DFT results

Sr₄Pd₅P₅ (Cmcm, no. 63) | r²SCAN | bulk modulus 91 GPa
LaCuMgSe₃ (P2₁/m, no. 11) | r²SCAN | bulk modulus 58 GPa
Lu2ZrN3 (P-3m1) | PET-OMAD-S (machine-learned potential) | bulk modulus 215 GPa
EuNi₁₂B₆ (R3̄m, no. 166) | r²SCAN | bulk modulus 194 GPa